Computed values

Calculations on MgZnSn2As4 (space group No. 82) (calculated at 300 K) with r2SCAN+rVV10 yield a lattice thermal conductivity κ_L of an individual 100 nm crystallite along the a axis of 5.0 W/(m K), a lattice thermal conductivity along the b axis within a single 100 nm grain of 5.0 W/(m K) and a single-grain lattice thermal conductivity κ_l (c axis, 100 nm grain) of 4.7 W/(m K).
Calculations on CrPSe3S (space group C2/m) (at 300 K) with r2SCAN+rVV10 yield a lattice thermal conductivity κ_L of an individual 100 nm crystallite along the a axis of 4.8 W/(m K), a lattice thermal conductivity along the b axis within a single 100 nm grain of 3.0 W/(m K) and a single-grain lattice thermal conductivity κ_l (c axis, 100 nm grain) of 0.73 W/(m K).
With r2SCAN, we obtain for wollastonite (calcium metasilicate) (space group No. 2) (calculated at 300 K) a lattice thermal conductivity κ_L of an individual 100 nm crystallite along the a axis of 3.1 W/(m K), a lattice thermal conductivity along the b axis within a single 100 nm grain of 4.2 W/(m K) and a single-grain lattice thermal conductivity κ_l (c axis, 100 nm grain) of 2.7 W/(m K).
Calculations on Pb2UTeO8 (space group No. 14) (calculated at 300 K) with r2SCAN yield a lattice thermal conductivity κ_L of an individual 100 nm crystallite along the a axis of 1.7 W/(m K), a lattice thermal conductivity along the b axis within a single 100 nm grain of 1.8 W/(m K) and a single-grain lattice thermal conductivity κ_l (c axis, 100 nm grain) of 1.9 W/(m K).
Calculations on KScTeSe (space group No. 160) (calculated at 300 K) with r2SCAN+rVV10 yield a lattice thermal conductivity κ_L of an individual 100 nm crystallite along the a axis of 3.4 W/(m K), a lattice thermal conductivity along the b axis within a single 100 nm grain of 3.4 W/(m K) and a single-grain lattice thermal conductivity κ_l (c axis, 100 nm grain) of 2.0 W/(m K).
Calculations on Ba4Ir3NbO12 (space group No. 166) (calculated at 600 K) with r2SCAN yield a lattice thermal conductivity κ_L of an individual 100 nm crystallite along the a axis of 1.9 W/(m K), a lattice thermal conductivity along the b axis within a single 100 nm grain of 1.9 W/(m K) and a single-grain lattice thermal conductivity κ_l (c axis, 100 nm grain) of 2.6 W/(m K).
With r2SCAN+rVV10, we obtain for Mn2VS6 (space group No. 12) (calculated at 300 K) (remark: metallic, and in good metals electrons carry most of the heat; the lattice part leaves out scattering by electrons, so may be too high) a lattice thermal conductivity κ_L of an individual 100 nm crystallite along the a axis of 1.9 W/(m K), a lattice thermal conductivity along the b axis within a single 100 nm grain of 4.2 W/(m K) and a single-grain lattice thermal conductivity κ_l (c axis, 100 nm grain) of 1.5 W/(m K).
With r2SCAN, we obtain for gallium monoxide (space group No. 92) (calculated at 600 K) a lattice thermal conductivity κ_L of an individual 100 nm crystallite along the a axis of 2.5 W/(m K), a lattice thermal conductivity along the b axis within a single 100 nm grain of 2.5 W/(m K) and a single-grain lattice thermal conductivity κ_l (c axis, 100 nm grain) of 3.7 W/(m K).
Calculations on BiCu3S4 (space group No. 121) (calculated at 300 K) with r2SCAN (remark: metallic, and in good metals electrons carry most of the heat; the lattice part leaves out scattering by electrons, so may be too high) yield a lattice thermal conductivity κ_L of an individual 100 nm crystallite along the a axis of 2.1 W/(m K), a lattice thermal conductivity along the b axis within a single 100 nm grain of 2.1 W/(m K) and a single-grain lattice thermal conductivity κ_l (c axis, 100 nm grain) of 1.3 W/(m K).
With r2SCAN+rVV10, we obtain for strontium astatide (space group No. 164) (calculated at 300 K) a lattice thermal conductivity κ_L of an individual 100 nm crystallite along the a axis of 0.91 W/(m K), a lattice thermal conductivity along the b axis within a single 100 nm grain of 0.91 W/(m K) and a single-grain lattice thermal conductivity κ_l (c axis, 100 nm grain) of 0.34 W/(m K).
Calculations on MgTe (space group R-3m) (at 600 K) with r2SCAN+rVV10 yield a lattice thermal conductivity κ_L of an individual 100 nm crystallite along the a axis of 2.8 W/(m K), a lattice thermal conductivity along the b axis within a single 100 nm grain of 2.8 W/(m K) and a single-grain lattice thermal conductivity κ_l (c axis, 100 nm grain) of 0.48 W/(m K).
Calculations on YCuZnAs2 (space group No. 156) (calculated at 300 K) with r2SCAN yield a lattice thermal conductivity κ_L of an individual 100 nm crystallite along the a axis of 2.9 W/(m K), a lattice thermal conductivity along the b axis within a single 100 nm grain of 2.9 W/(m K) and a single-grain lattice thermal conductivity κ_l (c axis, 100 nm grain) of 1.1 W/(m K).
Calculations on CaGeSeO6 (space group No. 163) (calculated at 300 K) with r2SCAN yield a lattice thermal conductivity κ_L of an individual 100 nm crystallite along the a axis of 11 W/(m K), a lattice thermal conductivity along the b axis within a single 100 nm grain of 11 W/(m K) and a single-grain lattice thermal conductivity κ_l (c axis, 100 nm grain) of 4.3 W/(m K).
With r2SCAN+U, we obtain for CoMn(PO4)2 (space group P21/m) (at 600 K) a lattice thermal conductivity κ_L of an individual 100 nm crystallite along the a axis of 2.3 W/(m K), a lattice thermal conductivity along the b axis within a single 100 nm grain of 3.0 W/(m K) and a single-grain lattice thermal conductivity κ_l (c axis, 100 nm grain) of 2.4 W/(m K).
Calculations on α-calcium pentafluoroaluminate (space group No. 15) (calculated at 300 K) with r2SCAN yield a lattice thermal conductivity κ_L of an individual 100 nm crystallite along the a axis of 4.2 W/(m K), a lattice thermal conductivity along the b axis within a single 100 nm grain of 2.6 W/(m K) and a single-grain lattice thermal conductivity κ_l (c axis, 100 nm grain) of 4.9 W/(m K).
Calculations on LuTa7O19 (space group No. 188) (calculated at 300 K) with r2SCAN yield a lattice thermal conductivity κ_L of an individual 100 nm crystallite along the a axis of 1.3 W/(m K), a lattice thermal conductivity along the b axis within a single 100 nm grain of 1.3 W/(m K) and a single-grain lattice thermal conductivity κ_l (c axis, 100 nm grain) of 2.2 W/(m K).